Simulation summary

Compound; Symmetry; Case; Functional; Work function Φ [eV]
monoclinic WVP4; Cm; (20-1) face, outermost layer P, subsurface P and W; r2SCAN meta-GGA; 5.45
tetragonal Al2Ta; I4_1/amd; (116) face; r2SCAN meta-GGA; 4.58
Y5Ge2O12; C2/m; (001) surface, ending in 2 O over Y; r2SCAN meta-GGA; 5.88
tetragonal Al2ZnPtCa; I4mm; (100) face, t_film = 12.4 Å; HSE06 hybrid DFT; 3.90
cubic dititanium carbide; -; (100) face; r2SCAN+rVV10; 3.90
cubic AlAuScLi; F-43m; (110) face, t_film = 6.8 Å; r2SCAN meta-GGA; 3.22
hexagonal Ni3Pd3Ge2Si; P-62m; (10-10) face, t_film = 16.1 Å; HSE06 hybrid DFT; 4.60
orthorhombic GaCo6Mn5; Cmmm; (001) face, outermost layer 3 Co, subsurface 3 Mn; r2SCAN meta-GGA; 4.00